Simulation summary

Crystal, Symmetry, Method, Result
FeHfSbO₆, "P4₂nm, tetragonal", r2SCAN+U, electric field gradient Vzz at Fe 2.52 ×10²¹ V/m²; electric field gradient asymmetry η at the iron nucleus 0.14; electric field gradient Vzz at Hf 17.2 ×10²¹ V/m²; electric field gradient asymmetry η at the hafnium nucleus 0.43; size of the Hf NMR quadrupolar coupling CQ 1405 MHz; highest pure quadrupole resonance frequency of hafnium 295 MHz
ordered AuIn₀.₅Al₀.₅, "P2₁/m, monoclinic", DFT (r2SCAN), second-order elastic constant C44 43.1 GPa; second-order elastic constant C55 14.6 GPa; second-order elastic constant C66 47.8 GPa; second-order elastic constant C15 19.1 GPa; second-order elastic constant C25 5.0 GPa; second-order elastic constant C35 -11.4 GPa